Formula  Space group  Method  Result
Sc6B2InSn  Fm-3m  PBEsol  unit cell volume 788.4 Å³; number of atoms in the cell 40
perovskite KNiF3  No. 221  PBE0  unit cell volume 65.35 Å³; number of atoms in the cell 5; volume per atom 13.07 Å³
Sc2VC4  No. 72  PBE  unit cell volume (Z = 4) 323.1 Å³
BaAg2SiO3Se  Cmm2  HSE06  unit cell volume (32 atoms) 585.1 Å³
Nb5Pb  Cmmm  BEEF-vdW  unit cell volume 229.6 Å³; number of atoms in the cell 12; volume per atom 19.13 Å³
MgZn3S3Se  Amm2  r2SCAN  unit cell volume 337.9 Å³; number of formula units Z 2
Cd2TeSe  P-4m2  vdW-DF-cx  unit cell volume 124.4 Å³; number of formula units Z 1
LaYO3  No. 74  PBEsol  unit cell volume 302.6 Å³; number of formula units Z 4; volume per atom 15.13 Å³
NaLuO2  No. 141  r2SCAN  unit cell volume (Z = 4) 204.1 Å³; volume per atom 12.76 Å³
Sb3AlN3As  No. 6  HISS+SOC  unit cell volume 149.2 Å³; number of formula units Z 1
Ag2SnSbTe4  No. 10  PBEsol  unit cell volume (Z = 1) 213.0 Å³
HfSi2  No. 191  r2SCAN  unit cell volume (3 atoms) 48.49 Å³
Cu2ScAlO4  No. 10  SevenNet-0 (machine-learned potential)  unit cell volume 93.04 Å³; number of formula units Z 1
Fr3CsBr4I4  Amm2  SOGGA  unit cell volume (24 atoms) 1136 Å³; volume per atom 47.34 Å³
Ti3VSi2Ge2  No. 47  LDA  unit cell volume 112.9 Å³; number of atoms in the cell 8
CePa4N5  No. 166  r2SCAN  unit cell volume (hexagonal axes, Z = 3) 459.3 Å³
MgB2O4  No. 60  PBE0  unit cell volume 276.4 Å³; number of atoms in the cell 28
Nb3V  No. 63  r2SCAN  unit cell volume 269.9 Å³; number of formula units Z 4; volume per atom 16.87 Å³
purple gold (AuAl2)  -  EAM (force field)  unit cell volume (Z = 4) 238.5 Å³; volume per atom 19.87 Å³
ordered Hg0.5Zn0.5Te  No. 115  r2SCAN+rVV10  unit cell volume 125.0 Å³; number of atoms in the cell 4; volume per atom 31.24 Å³
SrAgSF  P4/nmm  r2SCAN  unit cell volume 150.7 Å³; number of atoms in the cell 8
R8 Ge  -  PBEsol  unit cell volume (hexagonal axes, 24 atoms) 494.0 Å³; volume per atom 20.59 Å³
LaLi6Sc  No. 166  PBE  unit cell volume (hexagonal axes, 24 atoms) 551.2 Å³; volume per atom 22.97 Å³
FePCl8  No. 57  r2SCAN+U+rVV10  unit cell volume (40 atoms) 1108 Å³